Simulation summary

BaCdSe₂O₆ in R-3 was studied in SevenNet-0+D3(BJ) (machine-learned potential), where its lowest q = 0 optical phonon frequency ν_opt (minus sign if imaginary) equals 72.64 1/cm. Within r2SCAN, Sr2As6O11 in P1 is found to have a peak center of the strongest Raman line of 576 1/cm, a strongest Raman peak area as % of total spectral area of 7, a Raman scattering efficiency of the most intense mode of 87 ×10⁻⁹ per cm per sr, a total Raman scattering efficiency of 1200 ×10⁻⁹ per cm per sr and a directionally averaged high-frequency permittivity of 3.67. Within r²SCAN+U, CeSmO₂Cl₂ in P4mm (remark: 4f levels left out) is found to have a ΔE_hull of 4 meV/atom, a crystal density of 5.89 g/cm³ and a net magnetisation (Sm-4f moments not included) of 1 μB per formula unit. Within r2SCAN, Sr₂ZnPtO₆ in P2₁/c is found to have a volume per atom of 12.4 A^3/atom.